DFT results

Cu1 Ni8 Pd1 Sn2 (P3m1) was studied in GGA-PBEsol, where its conventional cell volume equals 147.4 Å³ and its number of atoms in the cell equals 12.
β-ZrNCl was studied in r²SCAN+rVV10, where its unit-cell volume (hexagonal axes, 18 atoms) equals 310.7 Å³.
TaRu5Si4 (P4/mmm) was studied in optB88-vdW, where its unit cell volume equals 134.3 Å³, its number of atoms in the cell equals 10 and its volume per atom equals 13.43 Å³.
Ba1 Lu3 (P4/mmm) was studied in BEEF-vdW, where its conventional cell volume equals 139.2 Å³ and its number of formula units Z equals 1.